Computed values

We ran r2SCAN+rVV10 on AuSbSe (Pca21) and found that its unit cell volume is 312.4 Å³ and its number of formula units Z is 4.
When orthorhombic BiLu2O2 (Amm2) is calculated with r2SCAN+rVV10, the unit cell volume (10 atoms) is 198.2 Å³.
When monoclinic trimanganese bis(orthophosphate) (P21/c) is calculated with r2SCAN+U, the unit cell volume (26 atoms) is 321.1 Å³ and the volume per atom is 12.35 Å³.
We ran r2SCAN on orthorhombic BaO6SrZr2 (Cmmm) and found that its unit-cell volume (20 atoms) is 289.4 Å³.
We ran r2SCAN+rVV10 on cubic spinel zinc gallium oxide and found that its volume of the unit cell is 573.4 Å³ and its number of formula units Z is 8.
We ran LDA on hexagonal Al3AuRh2Zr3 (P-62m) and found that its unit cell volume is 153.2 Å³, its number of atoms in the cell is 9 and its volume per atom is 17.02 Å³.
When Zr6ScGa2C3 (C2/m) is calculated with PBEsol, the unit cell volume (Z = 2) is 406.5 Å³ and the volume per atom is 16.94 Å³.
When rhombohedral CdO6Si2Zn (R3) is calculated with AM05, the cell volume V (hexagonal axes) is 312.2 Å³ and the number of atoms in the cell is 30.
We ran HSE06 on trigonal Al2BGaN4 (P3m1) and found that its unit cell volume is 76.21 Å³, its number of atoms in the cell is 8 and its volume per atom is 9.527 Å³.
When tetragonal La4Pt4Sr (I4/m) is calculated with r2SCAN, the unit-cell volume (Z = 2) is 553.8 Å³ and the volume per atom is 30.77 Å³.
When monoclinic AsIn5NP3 (Cm) is calculated with r2SCAN, the unit-cell volume (20 atoms) is 477.1 Å³.
We ran r2SCAN on CsLiZnO2 (C2/c) and found that its conventional cell volume (20 atoms) is 293.6 Å³.
We ran r2SCAN on MgMo6S8 (P1) and found that its unit cell volume (15 atoms) is 278.4 Å³.
When tetragonal AgPSb2Se2 (I-4m2) is calculated with r2SCAN, the unit-cell volume is 320.7 Å³ and the number of atoms in the cell is 12.
We ran PBE on B2 lithium auride and found that its unit cell volume (Z = 1) is 30.53 Å³ and its volume per atom is 15.27 Å³.
We ran LDA on cubic cadmium dichloride (Fm-3m) and found that its volume of the conventional unit cell (12 atoms) is 254.4 Å³ and its volume per atom is 21.20 Å³.